Computed values

compound	symmetry	system	theory	result
InMgNiRh (110) surface	F-43m	thickness t = 8.8 Å	PBEsol	calculated band gap 0.0 eV
Ag4Au2Bi3	C2/m	-	r2SCAN	unscreened plasma energy of free electrons 4.93 eV; least unscreened plasma energy over polarisations 4.42 eV; lowest plasmon 10.55 eV; plasmonic quality −ε1/ε2 at 633 nm 0.48; sunlight absorbed by an opaque piece 31 %; daylight through a 10 nm film 18 %